formula  space group  system  method  remark  result
Sn2P2S6  R-3  holes  r²SCAN + SOC  -  peak relaxation-time-normalized power factor at 300 K 21 ×10¹⁰ W/(m K² s); peak relaxation-time-normalized power factor at 600 K 42 ×10¹⁰ W/(m K² s); peak relaxation-time-normalized power factor at 900 K 58 ×10¹⁰ W/(m K² s)
ZrTi2O6  P1  -  DFT-r2SCAN  -  ratio of bulk to shear moduli (K/G) 2.60; longitudinal sound velocity 7.46 km/s; speed of sound (transverse waves) 3.76 km/s; Debye velocity 4.22 km/s; Debye temperature θD 566 K; κph,min 1.7 W/m-K
beta-W  -  temperature: 300 K  DFT-r2SCAN  -  median phonon mean free path for heat conduction 120 nm; median vg (heat carriers) 2.3 km/s; median lifetime of heat-carrying phonons 51 ps
Ag2CuF4  Cmmm  (111) surface, ending in half a plane of Ag over F  DFT-r2SCAN  -  out-of-plane displacement of outer silver atoms (positive away from the slab centre) -1.20 Å
Rb5AuPoO2  P4/mmm  -  r²SCAN+rVV10  -  energy above hull (E_hull) 0.0 meV per atom; atomization energy per atom 2.93 eV atom⁻¹; mass density 4.74 g/cm³; formation energy with SOC -1.113 eV atom⁻¹
MAX-phase V2GaC (0001)/rhombohedral InGaZnO4 (11-20)  -  -  r²SCAN+rVV10 with HSE06 band edges  this method failed a lab check: a barrier's change between two metals on one substrate  n-SBH -0.176 eV; p-SBH 3.16 eV
Cu3AsS4  P-43m  Fe substitutional on Cu (Fe_{Cu}), site fraction 1/12  DFT-PBEsol  -  substitution energy E_sub -0.1 eV
V2S5  P21/m  -  PBEsol+DMFT  -  calculated electronic band gap 0.0 eV
CsCa(NO2)3  R3  -  DFT-r2SCAN  signs depend on the cell's orientation  piezoelectric coefficient e11 -0.06 C/m²; piezoelectric coefficient e14 -0.02 C/m²; piezoelectric coefficient e15 -0.05 C/m²; piezoelectric coefficient e22 0.03 C/m²; piezoelectric coefficient e31 -0.02 C/m²; piezoelectric coefficient e33 0.01 C/m²
RhPt4Cu4  I4/mmm  -  DFT-r2SCAN  -  N(EF) with SOC 0.75 per eV per atom; cohesion energy calculated with SO coupling 4.67 eV atom⁻¹
Rb2Li2NpTe4  C2/m  -  r²SCAN+rVV10  -  conduction-band effective mass 5.40 m_0
WNiB  Pnma  -  DFT-r2SCAN  -  11 component of the elastic stiffness tensor in Voigt notation 518 GPa; 12 component of the elastic stiffness tensor in Voigt notation 270 GPa; 13 component of the elastic stiffness tensor in Voigt notation 205 GPa; 22 component of the elastic stiffness tensor in Voigt notation 507 GPa; 23 component of the elastic stiffness tensor in Voigt notation 239 GPa; 33 component of the elastic stiffness tensor in Voigt notation 568 GPa